DFT results

We ran r²SCAN on monoclinic Ni₂Ag₅Sb₂O₁₀ [C2/m, #12] and found that its cell volume is 525.2 Å³ and its number of formula units Z is 2.